Calculated properties

- Ba-Mg compound Ba5Mg3 (space group P4/mmm): DFT-r2SCAN C11 22.4 GPa, C12 8.2 GPa, C13 8.4 GPa, C33 20.0 GPa, C44 10.4 GPa, C66 12.2 GPa
- GaS2 (space group P-1): r2SCAN+rVV10 C44 18.2 GPa, C55 14.2 GPa, C66 9.5 GPa, C14 1.3 GPa, C15 1.0 GPa, C16 0.4 GPa
- K5La4Si4O16F (space group I-4): DFT-r2SCAN C11 160 GPa, C12 63.3 GPa, C13 57.4 GPa, C33 155 GPa, C44 37.9 GPa, C66 32.9 GPa
- MgCu2-type LaAl2: DFT-r2SCAN C11 147 GPa, C12 31.6 GPa, C44 43.0 GPa [experiment: C11 = 144 GPa]